Computed values

[PET-OMat-S (machine-learned potential)] InGa₄P₃NSb (Cm, No. 8): conventional cell volume = 425.0 Å³, number of formula units Z = 2
[MACE-MPA-0 (machine-learned potential)] NiCu₂Zn (P4/mmm, No. 123): conventional cell volume (Z = 1) = 48.31 Å³, volume per atom = 12.08 Å³
[r2SCAN+rVV10] SnWS₂Se₂ (P-6m2, No. 187): conventional cell volume (Z = 1) = 129.3 Å³
[MS2] fcc Cu: conventional cell volume = 44.51 Å³, number of atoms in the cell = 4
[SevenNet-0 (machine-learned potential)] Li₂SiS₃ (Cc, No. 9): conventional cell volume = 483.1 Å³, number of atoms in the cell = 24
[LDA] BePbPAs (I212121): conventional cell volume = 337.7 Å³, number of atoms in the cell = 16
[r²SCAN] CrNi₇As₂Te₂ (I4/mmm, No. 139): conventional cell volume = 366.2 Å³, number of atoms in the cell = 24
[r²SCAN] Ni₃Sn₂Bi₂ (C2/m, No. 12): conventional cell volume (Z = 2) = 270.5 Å³
[r2SCAN+rVV10] K₂CdSiTe₄ (I-42m, No. 121): conventional cell volume = 519.7 Å³, number of atoms in the cell = 16
[r2SCAN+U] AuCrTiMoO₆ (P2₁/c, No. 14): conventional cell volume = 961.6 Å³, number of atoms in the cell = 80
[r2SCAN-L] Mo2N (P63/mmc): conventional cell volume (Z = 2) = 72.90 Å³
[HSE06] ordered CuIn₀.₅Ga₀.₅Se₂ (I-4, No. 82): conventional cell volume = 376.2 Å³, number of atoms in the cell = 16
[HSE06] Mg₂LuSbO₆ (R3, No. 146): conventional cell volume (hexagonal axes, Z = 3) = 345.0 Å³
[PBEsol] Fe3CoPt2 (P2/m): conventional cell volume (6 atoms) = 75.56 Å³
[PBEsol] FePt (Pm-3m, No. 221) (remark: not the ground state): conventional cell volume (Z = 1) = 27.52 Å³
[r2SCAN+SOC] CaY₂Au₂AgIn₃ (Imm2, No. 44): conventional cell volume (36 atoms) = 825.9 Å³, volume per atom = 22.94 Å³